DFT results

We ran rev-vdW-DF2 on Sr₃STe₂ (space group I4/mmm) and found that its unit cell volume is 405.1 Å³ and its number of atoms in the cell is 12.
We ran DFT (PBE) on AlPb (space group P4/mmm) and found that its unit cell volume (Z = 1) is 50.62 Å³ and its volume per atom is 25.31 Å³.